DFT results

With OFR2, we obtain for Ni1 Pb3 Sr1 (No. 107) a D(E) averaged from about 0.4 eV below to about 0.4 eV above EF of 0.429 states/eV per atom.
With r2SCAN shifted to the HSE06 gap, we obtain for Cu1 O3 Ta1 (No. 12) an index of refraction along b at a wavelength of 589 nm of 2.19, a refractive index at 589 nm for light polarized at 14° to a of 2.25 and a refractive index at 589 nm at 13° to the c axis of 2.35.
With PBEsol+SOC, we obtain for MnPtSe4 (C2/m) a total magnetic moment per atom of 0.48 Bohr magnetons per atom.
With r2SCAN+rVV10, we obtain for Cs2 I6 Rb3 Tl1 (No. 12) a hull distance of 27 meV per atom, a crystal binding energy relative to isolated atoms of 2.81 eV/atom, a density ρ of 4.11 g/cc and a DFT+SOC formation energy of -1.523 eV/atom.
With r2SCAN, we obtain for Cu1 K1 O6 P2 (No. 15) a ΔHf of -2.06 eV/atom.
Calculations on C6H2Cl3I (No. 14) with r2SCAN+rVV10 yield an electron effective mass m* of 3.70 m0.
With PBEsol+DMFT at 600 K with U = 5.4 eV, we obtain for Cr2 N6 Th3 (No. 139) (u: 5.4, double counting: following, bands: pbesol, kelvin: 600) a spectral weight on magnetic ions normalised to the total at the poorer edge of the DMFT energy gap, assigned 0 if there is no gap or a broad band sets it of 0.00 %.
With optB88-vdW, we obtain for Ga3 Nb1 Ti4 (No. 139) (remark: doubtful: it includes the strain energy of another functional's geometry) a ΔHf of -0.39 eV/atom.
Calculations on K3 O3 Ru1 (No. 63) with r2SCAN yield a splitting between the top valence band and the next same-spin band of 0.32 eV.
With r2SCAN, we obtain for BaMgZnGe2 (I-4m2) an elastic tensor component C11 of 108 GPa, an elastic tensor component C12 of 25.2 GPa, an elastic tensor component C13 of 33.8 GPa, an elastic tensor component C33 of 80.1 GPa, an elastic tensor component C44 of 46.0 GPa and an elastic tensor component C66 of 37.6 GPa.
Calculations on Cl8 Cu2 Li1 Rb3 (No. 12) with HSE06 yield a max abs(m) in Cu atomic spheres of 0.69 μ_B.
Calculations on C2 Hf1 Nb1 (No. 123) with r2SCAN yield an elastic shear modulus of 209 GPa, a Young's modulus of 501 GPa, a Poisson's ratio (μ) of 0.20, a density ρ of 10.4 g/cc, a bulk modulus −V(∂P/∂V) of 279 GPa and a Ranganathan–Ostoja-Starzewski anisotropy index of 0.06.
With r2SCAN+rVV10, we obtain for an orthorhombic Sr3GeO(100)/monoclinic As2S3(010) junction an ideal work of separation of 1.28 J/m2 and a closest atomic contact across the interface of 2.38 Å.
With r2SCAN with HSE06 band edges, we obtain for a H interstitial defect (H_i) in Ba1 P10 (No. 36) a (-1/+1) transition level above the valence band of 1.61 eV and a (-1/+1) transition level below the conduction band of 0.33 eV.
Calculations on As1 P1 Sr2 Zn1 (No. 36) with r2SCAN+rVV10 yield a one-dimensional r.m.s. amplitude of vibration of strontium atoms at 298 K of 0.105 Å, a one-dimensional r.m.s. amplitude of vibration of zinc atoms at 298 K of 0.131 Å, a one-dimensional r.m.s. amplitude of vibration of arsenic atoms at 298 K of 0.099 Å and a one-dimensional r.m.s. amplitude of vibration of phosphorus atoms at 298 K of 0.097 Å.
Calculations on Mo3 O8 Zn2 (No. 186) with r2SCAN+U yield a dν/dP of the highest-wavenumber mode of 4.1 cm-1/GPa, a mode Grüneisen parameter of the highest-frequency phonon of 0.90, a lowest mode gamma of vibrations at 50 cm-1 or higher of 0.3 and a bulk modulus of 187 GPa.